First-principles data

| Crystal | Space group | Theory | Remark | Result |
|---|---|---|---|---|
| ordered AlAs₀.₅Sb₀.₅ | Cm, monoclinic | PBE | - | unit-cell volume (8 atoms) 214.0 Å³ |
| CsLiTeCl₆ | P312, trigonal | PBEsol+D3 | - | unit-cell volume 280.7 Å³; number of formula units Z 1 |
| Sr2TiSnO6 | I4/m | MACE-MPA-0 (machine-learned potential) | - | unit-cell volume (20 atoms) 258.4 Å³ |
| marcasite-type CuSe₂ | - | PBEsol | - | unit-cell volume 113.2 Å³; number of atoms in the cell 6 |
| Fe₃Pt₂PdNi₂ | Pmmm, orthorhombic | SevenNet-0 (machine-learned potential) | doubtful: it relaxed to a cell whose proportions differ from the given one's by over 8% | unit-cell volume 99.53 Å³; number of formula units Z 1 |
| LiZnSiPN₄ | Pc, monoclinic | r2SCAN+rVV10 | - | unit-cell volume (Z = 2) 155.8 Å³ |
| YGa | R-3m | r2SCAN+rVV10 | - | unit-cell volume (hexagonal axes, Z = 6) 301.9 Å³ |
| Bi₂O₂Se | I4/mmm, tetragonal | PET-OMat-S (machine-learned potential) | - | unit-cell volume 190.6 Å³; number of atoms in the cell 10 |
| Mg₂HfZn₃ | P4/mmm, tetragonal | r2SCAN | - | unit-cell volume (6 atoms) 103.8 Å³ |
| HgCdTeSe | I212121 | r2SCAN+rVV10 | - | unit-cell volume (16 atoms) 505.3 Å³; volume per atom 31.58 Å³ |
| TaVNb₂O₁₀ | P1, triclinic | PBE | - | unit-cell volume (14 atoms) 193.3 Å³ |
| Zn₄In | Cmcm, orthorhombic | r2SCAN | - | unit-cell volume 336.6 Å³; number of atoms in the cell 20 |
| Sn₂Sb₂SeTe₄ | Cm, monoclinic | PET-MAD-S 1.6 (machine-learned potential) | - | unit-cell volume (18 atoms) 598.6 Å³; volume per atom 33.25 Å³ |
| Zr₆Ta₃IrRh₂ | Cmmm, orthorhombic | PBEsol | - | unit-cell volume (Z = 2) 441.8 Å³; volume per atom 18.41 Å³ |
| Ba₃Sr₂Ca₄Mg₃Si₆O₂₄ | P3, trigonal | r2SCAN | - | unit-cell volume 530.9 Å³; number of atoms in the cell 42 |
| NbAs | Cmcm, orthorhombic | r2SCAN | - | unit-cell volume (Z = 12) 412.8 Å³ |
| Cu₃VS₄ | I-42m, tetragonal | PET-OMAD-S (machine-learned potential) | - | unit-cell volume (Z = 2) 275.3 Å³ |
| galena (PbS) | Fm-3m, cubic | LAK | - | unit-cell volume 227.2 Å³; number of formula units Z 4 |
| InCuGaF6 | P312 | r2SCAN | - | unit-cell volume 123.9 Å³; number of formula units Z 1 |
| Ga₂GeSi₅As₂ | R-3m, rhombohedral | PBEsol | - | unit-cell volume (hexagonal axes) 1283 Å³; number of atoms in the cell 60 |
| CuBiH₄ | Cmmm, orthorhombic | r2SCAN+D3(BJ)-ATM | - | unit-cell volume 133.3 Å³; number of formula units Z 2; volume per atom 11.11 Å³ |
| PbHfO3 | P4mm | SevenNet-0 (machine-learned potential) | - | unit-cell volume 72.77 Å³; number of atoms in the cell 5; volume per atom 14.55 Å³ |
| Y₆Sc₇Te₈Se₆ | R-3, rhombohedral | r2SCAN | - | unit-cell volume (hexagonal axes) 2115 Å³; number of atoms in the cell 81; volume per atom 26.11 Å³ |
| Zr₂NiSi₄ | Cmcm, orthorhombic | PBE | - | unit-cell volume (Z = 4) 445.8 Å³; volume per atom 15.92 Å³ |
| orthorhombic ZnGeN2 | Pna21 | PET-MAD-S 1.6+D3(BJ) (machine-learned potential) | - | unit-cell volume 179.7 Å³; number of atoms in the cell 16; volume per atom 11.23 Å³ |
| YZn₂AlGa | F222, orthorhombic | OFR2 | - | unit-cell volume 351.1 Å³; number of formula units Z 4; volume per atom 17.56 Å³ |
| TaO2H | P4/mmm | SevenNet-0 (machine-learned potential) | - | unit-cell volume 60.60 Å³; number of atoms in the cell 4 |
| Ti4TaIr3 | Im-3m | r2SCAN | - | unit-cell volume (Z = 2) 242.9 Å³; volume per atom 15.18 Å³ |
| HgFeNpO₆ | P4₂nm, tetragonal | r2SCAN+U | - | unit-cell volume 234.4 Å³; number of atoms in the cell 18 |
| AgCrHfS₄ | P2/m, monoclinic | r2SCAN | - | unit-cell volume 142.8 Å³; number of atoms in the cell 7 |
| TiPt₂SSe₅ | P3m1, trigonal | rev-vdW-DF2 | - | unit-cell volume (Z = 1) 188.2 Å³ |
| La₂Ta₂O₇F₂ | C2/m, monoclinic | r2SCAN | - | unit-cell volume 371.5 Å³; number of atoms in the cell 26; volume per atom 14.29 Å³ |